Compound, Symmetry, Theory, Result
Sc2TmLi3Se6, C2/m, r²SCAN, volume of the conventional unit cell 509.8 Å³; number of formula units Z 2; volume per atom 21.24 Å³
K2RuF8, C2/m, r²SCAN, conventional cell volume (22 atoms) 391.4 Å³; volume per atom 17.79 Å³
ZnAg2Cl4, I-4, GGA-PBEsol, unit cell volume 348.0 Å³; number of formula units Z 2; volume per atom 24.86 Å³
PtHf4S2Se8, P3m1, r²SCAN+D3(BJ), unit cell volume (Z = 1) 358.9 Å³
TaMo3Ni2, Fmm2, r²SCAN, conventional cell volume 343.3 Å³; number of formula units Z 4; volume per atom 14.30 Å³
Zn2HgCd2Se5, R3m, r²SCAN, unit-cell volume (hexagonal axes) 794.9 Å³; number of formula units Z 3
RuGaO4, P21/c, r²SCAN, conventional cell volume (Z = 2) 124.0 Å³
GaCdAsSe, R3m, vdW-DF2, "unit cell volume (hexagonal axes, 12 atoms) 348.3 Å³"
Nb2CaBaB8, Immm, HSE, unit cell volume 267.5 Å³; number of formula units Z 2
MnKAs, P4/nmm, r²SCAN+rVV10, unit cell volume 145.3 Å³; number of formula units Z 2
Ga7Fe10Nb3, Immm, r²SCAN, volume of the conventional unit cell (Z = 2) 532.8 Å³
NbScSi, P4/nmm, HSE, cell volume V 110.8 Å³; number of formula units Z 2; volume per atom 18.47 Å³
Mo4SeS2Te5, Cm, r²SCAN+rVV10, conventional cell volume (24 atoms) 556.4 Å³
Pt3Mo, I4/mmm, SevenNet-0 (machine-learned potential), unit cell volume (Z = 2) 125.1 Å³
bismuth triselenide, P31c, MACE-MPA-0+D3(BJ) (machine-learned potential), unit cell volume (20 atoms) 571.0 Å³
CrMgF6, P312, GGA-PBEsol, volume of the unit cell 90.48 Å³; number of atoms in the cell 8
Nb2CN, I41/amd, GGA-PBEsol, unit cell volume (Z = 4) 172.6 Å³
B2 NiSi, Pm-3m, optB86b-vdW, volume of the unit cell (2 atoms) 22.60 Å³
Al5CoRu5Ta, I-4m2, GGA-PBEsol, cell volume V (Z = 2) 319.5 Å³
Ni6Au2SnPb11, Pm, r²SCAN, unit cell volume (20 atoms) 446.6 Å³; volume per atom 22.33 Å³
TiCo3Pd5, Imm2, r²SCAN, cell volume 249.0 Å³; number of atoms in the cell 18
K4RbCl5, C2/m, r²SCAN+rVV10, volume of the unit cell 1385 Å³; number of formula units Z 4
In4Zn2HgSe9, P1, r²SCAN+rVV10, conventional cell volume (16 atoms) 432.3 Å³
Ti2WTaSi4, Pmm2, SevenNet-l3i5 (machine-learned potential), unit cell volume (Z = 1) 121.8 Å³
CsRbGeBr3Cl, I4mm, HISS, volume of the unit cell (14 atoms) 524.1 Å³; volume per atom 37.43 Å³
ZnBe2MgSe3S, Cm, r²SCAN+D3(BJ)-ATM, volume of the conventional unit cell 313.9 Å³; number of atoms in the cell 16
Fe4Bi2Sr2O11, Amm2, r²SCAN, cell volume V (38 atoms) 496.3 Å³
AlBiO3, R-3, rVV10, volume of the conventional unit cell (hexagonal axes) 428.3 Å³; number of atoms in the cell 30
Cu2CeLaGe2, P-3m1, r²SCAN, volume of the unit cell (Z = 1) 129.6 Å³; volume per atom 21.60 Å³
cadmium orthosilicate, Pbam, OFR2, unit-cell volume 152.0 Å³; number of atoms in the cell 14
TiZn, P4/nmm, HSE, conventional cell volume 62.60 Å³; number of formula units Z 2
W4Ti3, Fmmm, PET-MAD-S 1.6 (machine-learned potential), volume of the conventional unit cell 456.2 Å³; number of formula units Z 4